DFT results

Q: What does DFT-r2SCAN give for Ti2LaRbO6 (Amm2)?
A: The net spin moment is 0.00 Bohr magnetons per atom.